{"formula": "FeSiO3", "sg": "C2/c", "xc": "hybrid DFT (HSE06)", "calculated band gap [eV]": 3.26}
{"formula": "Hf2Rh6C", "sg": "Fm-3m", "case": "(111) slab, 18.3 Å film", "xc": "HSE12", "calculated band gap [eV]": 0.00}
{"formula": "Cs2NaVI6", "sg": "P-3m1", "xc": "LAK", "calculated band gap [eV]": 0.00}
{"formula": "C10H18N2O7", "sg": "Pc", "xc": "hybrid DFT (HSE06)", "calculated band gap [eV]": 6.69}
{"formula": "NaHg2F6", "sg": "C2/m", "xc": "hybrid DFT (HSE06)", "calculated band gap [eV]": 0.00}
{"formula": "La6SnS4", "sg": "Cmcm", "xc": "r2SCAN+rVV10", "calculated band gap [eV]": 0.00}
{"formula": "C26H12S8", "sg": "P-1", "case": "at 1 GPa", "xc": "r2SCAN+D3(BJ)", "calculated band gap [eV]": 1.38}
{"formula": "NiP2O7", "sg": "C2", "xc": "hybrid DFT (HSE06)", "calculated band gap [eV]": 1.35}